Calculated properties

Calculations on monoclinic NiTl2Cl8 [C2/m] with r2SCAN+U+rVV10 yield a size of the spin moment per nickel atom with spin-orbit interaction included of 1.67 μB. With r2SCAN, we obtain for monoclinic AuPd5 [C2/m] a size of the spin moment per palladium atom with spin-orbit interaction included of 0.24 μB and a total spin magnetic moment with spin-orbit coupling of 1.17 μB per formula unit. With r2SCAN+U, we obtain for orthorhombic SnZnCuO4 [Imma] a size of the spin moment per copper atom with spin-orbit interaction included of 0.71 μB. With r2SCAN, we obtain for orthorhombic PtNi3 [Imm2] a size of the spin moment per nickel atom with spin-orbit interaction included of 0.84 μB, a size of the spin moment per platinum atom with spin-orbit interaction included of 0.34 μB and a total spin magnetic moment with spin-orbit coupling of 2.63 μB per formula unit. Calculations on rhombohedral Os2Ba6ON6 [R-3] with r2SCAN yield a size of the spin moment per osmium atom with spin-orbit interaction included of 0.37 μB, a size of the spin moment per nitrogen atom with spin-orbit interaction included of 0.12 μB and a total spin magnetic moment with spin-orbit coupling of 1.95 μB per formula unit. Calculations on orthorhombic HfCoSr4O8 [Cmmm] with r2SCAN+U yield a size of the spin moment per cobalt atom with spin-orbit interaction included of 1.00 μB. With r2SCAN, we obtain for U6CN5 [C2/m] a size of the spin moment per uranium atom with spin-orbit interaction included of 1.33 μB. Calculations on trigonal NpAgRbBr6 [P-31c] with r2SCAN+U yield a size of the spin moment per neptunium atom with spin-orbit interaction included of 2.85 μB and a total spin magnetic moment with spin-orbit coupling of 2.88 μB per formula unit. Calculations on rhombohedral Pu3Cs3SbSe8 [R-3m] with r2SCAN+rVV10 yield a size of the spin moment per plutonium atom with spin-orbit interaction included of 4.43 μB and a total spin magnetic moment with spin-orbit coupling of 13.56 μB per formula unit. With r2SCAN, we obtain for tetragonal Pt9Mn2Sc [P4/mmm] a size of the spin moment per manganese atom with spin-orbit interaction included of 4.06 μB and a total spin magnetic moment with spin-orbit coupling of 8.80 μB per formula unit. With r2SCAN+U, we obtain for LiAc3V2O9 [C2] a size of the spin moment per vanadium atom with spin-orbit interaction included of 0.73 μB. Calculations on monoclinic MnPbKBr5 [C2/c] with r2SCAN+U+rVV10 yield a size of the spin moment per manganese atom with spin-orbit interaction included of 4.42 μB. With r2SCAN, we obtain for monoclinic PuTlSbO6 [Cm] a size of the spin moment per plutonium atom with spin-orbit interaction included of 1.77 μB. Calculations on cubic Cu6CeO8I [Fm-3m] with r2SCAN yield a size of the spin moment per copper atom with spin-orbit interaction included of 0.48 μB and a total spin magnetic moment with spin-orbit coupling of 1.00 μB per formula unit. Calculations on K2Tl3PuO6 [C2/m] with r2SCAN+U yield a size of the spin moment per plutonium atom with spin-orbit interaction included of 1.10 μB. With r2SCAN, we obtain for cubic Sn3SrBa4O12 [Im-3m] a size of the spin moment per oxygen atom with spin-orbit interaction included of 0.17 μB and a total spin magnetic moment with spin-orbit coupling of 2.00 μB per formula unit.